| Compound | Symmetry | Theory | Refractive index n (λ → ∞) | High-frequency relative permittivity | Refractive index at 589 nm | Long-wavelength birefringence | Birefringence (λ = 589 nm) | Direct absorption onset at α = 1 μm⁻¹ [eV] |
|---|---|---|---|---|---|---|---|---|
| CeBr4 | P2/c | r²SCAN+rVV10 shifted to the HSE06 gap | 2.12 | 4.51 | 2.48 | 0.174 | 0.323 | 2.26 |